{"compound": "perovskite SrHfS3", "space_group": "Pnma", "system": "electrons", "method": "HSE06 + spin-orbit coupling", "Seebeck coefficient at 900 K and a carrier concentration of 1e+18 cm⁻³ [uV/K]": -688, "Seebeck coefficient at 900 K and a carrier concentration of 1e+19 cm⁻³ [uV/K]": -490, "Seebeck coefficient at 900 K and a carrier concentration of 1e+20 cm⁻³ [uV/K]": -295, "Seebeck coefficient at 900 K and a carrier concentration of 1e+21 cm⁻³ [uV/K]": -115}
{"compound": "AuAgBaGeSe4", "space_group": "C2", "system": "conduction-band electrons", "method": "r²SCAN + spin-orbit coupling", "remark": "The undoped crystal's own electrons and holes change the coefficient by 10 μV/K or more up to 10¹⁸ per cm³ at 600 K and up to 10¹⁹ at 900 K, and the second set's often at heavier doping and lower temperature too. Those values hang on the gap, and on giving electrons and holes the same relaxation time. r2SCAN usually makes a gap too narrow. HSE06 gives these bands a gap of 0.81 eV", "Seebeck coefficient at 900 K and a carrier concentration of 1e+18 cm⁻³ [uV/K]": -4, "Seebeck coefficient at 900 K and a carrier concentration of 1e+19 cm⁻³ [uV/K]": -245, "Seebeck coefficient at 900 K and a carrier concentration of 1e+20 cm⁻³ [uV/K]": -207, "Seebeck coefficient at 900 K and a carrier concentration of 1e+21 cm⁻³ [uV/K]": -93}
{"compound": "BaIn2O4", "space_group": "P21/m", "system": "holes", "method": "HSE06 + spin-orbit coupling", "Seebeck coefficient at 900 K and a carrier concentration of 1e+18 cm⁻³ [uV/K]": 872, "Seebeck coefficient at 900 K and a carrier concentration of 1e+19 cm⁻³ [uV/K]": 674, "Seebeck coefficient at 900 K and a carrier concentration of 1e+20 cm⁻³ [uV/K]": 476, "Seebeck coefficient at 900 K and a carrier concentration of 1e+21 cm⁻³ [uV/K]": 280}
{"compound": "BiLa3Te3", "space_group": "R-3", "system": "conduction-band electrons", "method": "r²SCAN + spin-orbit coupling", "remark": "The undoped crystal's own electrons and holes change the coefficient by 10 μV/K or more up to 10¹⁹ per cm³ at 600 K and up to 10²⁰ at 900 K, and the second set's often at heavier doping and lower temperature too. Those values hang on the gap, and on giving electrons and holes the same relaxation time. r2SCAN usually makes a gap too narrow. HSE06 gives these bands a gap of 0.49 eV", "Seebeck coefficient at 900 K and a carrier concentration of 1e+18 cm⁻³ [uV/K]": -91, "Seebeck coefficient at 900 K and a carrier concentration of 1e+19 cm⁻³ [uV/K]": -158, "Seebeck coefficient at 900 K and a carrier concentration of 1e+20 cm⁻³ [uV/K]": -231, "Seebeck coefficient at 900 K and a carrier concentration of 1e+21 cm⁻³ [uV/K]": -92}
{"compound": "MgAs2", "space_group": "I4122", "system": "conduction-band electrons", "method": "HSE06 + spin-orbit coupling", "Seebeck coefficient at 900 K and a carrier concentration of 1e+18 cm⁻³ [uV/K]": -467, "Seebeck coefficient at 900 K and a carrier concentration of 1e+19 cm⁻³ [uV/K]": -283, "Seebeck coefficient at 900 K and a carrier concentration of 1e+20 cm⁻³ [uV/K]": -172}
{"compound": "SnBi4S7", "space_group": "P-3m1", "system": "conduction-band electrons", "method": "HSE06 + spin-orbit coupling", "Seebeck coefficient at 900 K and a carrier concentration of 1e+18 cm⁻³ [uV/K]": -206, "Seebeck coefficient at 900 K and a carrier concentration of 1e+19 cm⁻³ [uV/K]": -227, "Seebeck coefficient at 900 K and a carrier concentration of 1e+20 cm⁻³ [uV/K]": -123}
{"compound": "Ba2ZnO3", "space_group": "C2/c", "system": "electrons", "method": "HSE06 + spin-orbit coupling", "Seebeck coefficient at 900 K and a carrier concentration of 1e+18 cm⁻³ [uV/K]": -520, "Seebeck coefficient at 900 K and a carrier concentration of 1e+19 cm⁻³ [uV/K]": -324, "Seebeck coefficient at 900 K and a carrier concentration of 1e+20 cm⁻³ [uV/K]": -145}
{"compound": "CaBaGeS4", "space_group": "P21/m", "system": "conduction-band electrons", "method": "HSE06 + spin-orbit coupling", "Seebeck coefficient at 900 K and a carrier concentration of 1e+18 cm⁻³ [uV/K]": -681, "Seebeck coefficient at 900 K and a carrier concentration of 1e+19 cm⁻³ [uV/K]": -484, "Seebeck coefficient at 900 K and a carrier concentration of 1e+20 cm⁻³ [uV/K]": -294, "Seebeck coefficient at 900 K and a carrier concentration of 1e+21 cm⁻³ [uV/K]": -134}
{"compound": "AlGaZnSe4", "space_group": "I-4", "system": "hole carriers", "method": "r²SCAN + spin-orbit coupling", "Seebeck coefficient at 900 K and a carrier concentration of 1e+18 cm⁻³ [uV/K]": 751, "Seebeck coefficient at 900 K and a carrier concentration of 1e+19 cm⁻³ [uV/K]": 553, "Seebeck coefficient at 900 K and a carrier concentration of 1e+20 cm⁻³ [uV/K]": 357, "Seebeck coefficient at 900 K and a carrier concentration of 1e+21 cm⁻³ [uV/K]": 176}
{"compound": "TlCdCl3", "space_group": "Pnma", "system": "electrons", "method": "HSE06 + spin-orbit coupling", "Seebeck coefficient at 900 K and a carrier concentration of 1e+18 cm⁻³ [uV/K]": -635, "Seebeck coefficient at 900 K and a carrier concentration of 1e+19 cm⁻³ [uV/K]": -436, "Seebeck coefficient at 900 K and a carrier concentration of 1e+20 cm⁻³ [uV/K]": -239, "Seebeck coefficient at 900 K and a carrier concentration of 1e+21 cm⁻³ [uV/K]": -72}
{"compound": "vacancy-ordered double perovskite PtCs2Cl6", "system": "conduction-band electrons", "method": "r²SCAN + spin-orbit coupling", "Seebeck coefficient at 900 K and a carrier concentration of 1e+18 cm⁻³ [uV/K]": -705, "Seebeck coefficient at 900 K and a carrier concentration of 1e+19 cm⁻³ [uV/K]": -507, "Seebeck coefficient at 900 K and a carrier concentration of 1e+20 cm⁻³ [uV/K]": -310, "Seebeck coefficient at 900 K and a carrier concentration of 1e+21 cm⁻³ [uV/K]": -123}
{"compound": "SbO5As", "space_group": "P212121", "system": "hole carriers", "method": "r²SCAN + spin-orbit coupling", "remark": "The holes are so heavy that they may hop rather than move in bands, which the calculation assumes", "Seebeck coefficient at 900 K and a carrier concentration of 1e+18 cm⁻³ [uV/K]": 808, "Seebeck coefficient at 900 K and a carrier concentration of 1e+19 cm⁻³ [uV/K]": 610, "Seebeck coefficient at 900 K and a carrier concentration of 1e+20 cm⁻³ [uV/K]": 411, "Seebeck coefficient at 900 K and a carrier concentration of 1e+21 cm⁻³ [uV/K]": 208}
{"compound": "W2CuBiO8", "space_group": "P-1", "system": "hole carriers", "method": "HSE06 + spin-orbit coupling", "Seebeck coefficient at 900 K and a carrier concentration of 1e+18 cm⁻³ [uV/K]": 779, "Seebeck coefficient at 900 K and a carrier concentration of 1e+19 cm⁻³ [uV/K]": 580, "Seebeck coefficient at 900 K and a carrier concentration of 1e+20 cm⁻³ [uV/K]": 382, "Seebeck coefficient at 900 K and a carrier concentration of 1e+21 cm⁻³ [uV/K]": 181}
{"compound": "TiScSbO6", "space_group": "P-31c", "system": "conduction-band electrons", "method": "HSE06 + spin-orbit coupling", "Seebeck coefficient at 900 K and a carrier concentration of 1e+18 cm⁻³ [uV/K]": -818, "Seebeck coefficient at 900 K and a carrier concentration of 1e+19 cm⁻³ [uV/K]": -619, "Seebeck coefficient at 900 K and a carrier concentration of 1e+20 cm⁻³ [uV/K]": -421, "Seebeck coefficient at 900 K and a carrier concentration of 1e+21 cm⁻³ [uV/K]": -225}
{"compound": "AgGeNbO5", "space_group": "C2/c", "system": "conduction-band electrons", "method": "r²SCAN + spin-orbit coupling", "Seebeck coefficient at 900 K and a carrier concentration of 1e+18 cm⁻³ [uV/K]": -728, "Seebeck coefficient at 900 K and a carrier concentration of 1e+19 cm⁻³ [uV/K]": -530, "Seebeck coefficient at 900 K and a carrier concentration of 1e+20 cm⁻³ [uV/K]": -336, "Seebeck coefficient at 900 K and a carrier concentration of 1e+21 cm⁻³ [uV/K]": -160}
{"compound": "GaGeS", "space_group": "R-3m", "system": "holes", "method": "HSE06 + spin-orbit coupling", "Seebeck coefficient at 900 K and a carrier concentration of 1e+18 cm⁻³ [uV/K]": 343, "Seebeck coefficient at 900 K and a carrier concentration of 1e+19 cm⁻³ [uV/K]": 345, "Seebeck coefficient at 900 K and a carrier concentration of 1e+20 cm⁻³ [uV/K]": 175}